crystal; space group; system; functional; remark; a-axis lattice thermal conductivity of a single 100 nm grain [W m-1 K-1]; lattice contribution to the thermal conductivity along b within one grain of size 100 nm [W m-1 K-1]; c-axis κ_ph within one 100 nm crystallite [W m-1 K-1]
Sr6CoRu2O12; C2/m; at 600 K; r²SCAN+U; -; 1.5; 1.7; 1.4
BiMgO(PO4); P21/c; T = 300 K; DFT-r2SCAN; -; 1.9; 1.9; 2.0
InP2S6; R3; T = 600 K; r²SCAN+rVV10; "metallic, and in good metals electrons carry most of the heat; the lattice part leaves out scattering by electrons, so may be too high"; 1.3; 1.3; 0.40
In(TeO3)Cl; P21/c; T = 300 K; r²SCAN+rVV10; -; 1.0; 3.4; 3.9
CuF3; R-3c; at 300 K; DFT-r2SCAN; -; 9.1; 9.1; 14
MnScIrO6; P-31c; T = 300 K; r²SCAN+U; "metallic, and in good metals electrons carry most of the heat; the lattice part leaves out scattering by electrons, so may be too high"; 5.3; 5.3; 4.7
HfH2S; R3m; T = 600 K; DFT-r2SCAN; -; 8.1; 8.1; 6.4
CsCdAuS2; Cmme; at 300 K; r²SCAN+rVV10; -; 0.71; 0.44; 0.90
MgCrV(PO4)2F2; P-1; at 600 K; r²SCAN+U; -; 3.4; 4.6; 3.0
Nb2Ir2GaSb; I-42d; T = 300 K; DFT-r2SCAN; -; 10; 10; 8.7
LiCu2SbS4; I-42m; at 300 K; DFT-r2SCAN; -; 2.2; 2.2; 2.2
cristobalite-type BAsO4; I-4; at 600 K; DFT-r2SCAN; -; 12; 12; 9.0
Cr4Se3S3; R3; at 300 K; DFT-r2SCAN; -; 5.9; 5.9; 3.6
LaCrO3; Pnma; at 600 K; r²SCAN+U; -; 2.7; 2.2; 2.7
TlSc3(BO3)4; R32; T = 300 K; DFT-r2SCAN; -; 2.5; 2.5; 3.0
SrNi2F8; C2; at 600 K; r²SCAN+U; -; 0.97; 1.2; 1.5